First-principles data

Y5SnGe2 [I4/mcm, no. 140]
functional: r2SCAN
saturation magnetization: 0.047 T
DOS spin polarization at E_F: 64 %

Sr2Fe3Sb(PO4)6 [R3, no. 146]
functional: r2SCAN+U
saturation magnetization: 0.13 T

La3NiAl2O9 [P321]
functional: r2SCAN+U
saturation magnetization: 0.070 T

TiV2Mn3 [P4/mmm]
functional: r2SCAN
saturation magnetization: 0.18 T
DOS spin polarization at E_F: -24 %

HfNi15Sb4 [P4/mmm]
functional: r2SCAN
saturation magnetization: 0.044 T
DOS spin polarization at E_F: 16 %

Eu2TeBr2 [R-3m, no. 166]
functional: r2SCAN+rVV10
saturation magnetization: 0.93 T

TlIn2NpBr6 [R3]
functional: r2SCAN+U
saturation magnetization: 0.12 T

Co3Ga [I4/mmm, no. 139]
functional: r2SCAN
saturation magnetization: 1.24 T
DOS spin polarization at E_F: -42 %